DFT results

Formula, Space group, Theory, Result
Mg2O5Zn3, No. 8, r2SCAN meta-GGA, unit cell volume 236.6 Å³; number of formula units Z 2; volume per atom 11.83 Å³
ScAgC, P21/m, r2SCAN meta-GGA, cell volume (78 atoms) 1140 Å³
C14H10Cl4FeO2S7, No. 2, r2SCAN+rVV10, unit cell volume (76 atoms) 1064 Å³
Au4Sc5Zr, No. 123, r2SCAN meta-GGA, volume of the conventional unit cell 202.7 Å³; number of formula units Z 1
Ag3Au5S4, No. 1, r2SCAN+rVV10, volume of the conventional unit cell 248.8 Å³; number of atoms in the cell 12; volume per atom 20.73 Å³
TiNbCl6, Fm-3m, GGA-PBEsol, volume of the unit cell 864.5 Å³; number of formula units Z 4
4H-germanium, -, GGA-PBE, conventional cell volume 190.8 Å³; number of atoms in the cell 8
stephanite (Ag5S4Sb), -, GGA-PBEsol, volume of the conventional unit cell (Z = 4) 799.6 Å³
As6Ga17InO42, No. 1, r2SCANh, unit cell volume (Z = 1) 764.9 Å³
KBiO2, R-3m, SevenNet-l3i5 (machine-learned potential), unit-cell volume (hexagonal axes) 216.1 Å³; number of atoms in the cell 12
Ni9ScY2, No. 166, MACE-MPA-0 (machine-learned potential), volume of the conventional unit cell (hexagonal axes) 510.8 Å³; number of atoms in the cell 36
STeZn2, No. 160, MACE-MPA-0 (machine-learned potential), unit cell volume (hexagonal axes) 296.4 Å³; number of atoms in the cell 12; volume per atom 24.70 Å³